Calculated properties

## Hf2Zr6SiCN4 (space group C2)
PET-MAD-S 1.6 (machine-learned potential) results
transverse speed of sound in a polycrystal: 3.816 km/s
elastic Debye temperature: 508.5 K

## ZnCd5S2SeTe3 (space group Cm)
PET-OMat-S (machine-learned potential) results
transverse speed of sound in a polycrystal: 1.746 km/s
elastic Debye temperature: 186.5 K

## Ga2PAs (space group P21/m)
GGA-PBEsol results
transverse speed of sound in a polycrystal: 3.129 km/s
elastic Debye temperature: 370.9 K

## ZrTiMo2Ge2 (space group Pmn2_1)
PET-OMat-S (machine-learned potential) results
transverse speed of sound in a polycrystal: 3.414 km/s
elastic Debye temperature: 441.3 K

## CdHg3S2TeSe (space group Amm2)
PET-MAD-S 1.6 (machine-learned potential) results
transverse speed of sound in a polycrystal: 1.381 km/s
elastic Debye temperature: 150.7 K

## MgCdHgZnO4 (space group Cm)
MACE-MPA-0 (machine-learned potential) results
transverse speed of sound in a polycrystal: 2.024 km/s
elastic Debye temperature: 277.3 K

## Fe6AlGaSi4 (space group I4/mmm)
PET-OMat-S (machine-learned potential) results
transverse speed of sound in a polycrystal: 4.128 km/s
elastic Debye temperature: 616.1 K

## K4H4TeSSe2 (space group Cm)
HSE12s results
transverse speed of sound in a polycrystal: 1.477 km/s
elastic Debye temperature: 163.5 K